First-principles data

When Y5Ge6 (space group Cmmm) is calculated with r²SCAN, the unscreened intraband plasma energy is 3.26 eV, the lowest bare plasma energy over all polarisations is 1.93 eV, the position of the lowest plasmon resonance is 15.20 eV, the absorptance averaged over the solar spectrum in the opaque limit is 48 %, the daylight transmission at 10 nm thickness is 29 % and the hyperbolic bandwidth is 0.00 eV.

When Th2IrAs2 (space group P63/mmc) is calculated with r²SCAN, the unscreened intraband plasma energy is 2.62 eV, the lowest bare plasma energy over all polarisations is 2.49 eV, the position of the lowest plasmon resonance is 15.69 eV, the absorptance averaged over the solar spectrum in the opaque limit is 56 %, the daylight transmission at 10 nm thickness is 40 % and the hyperbolic bandwidth is 0.00 eV.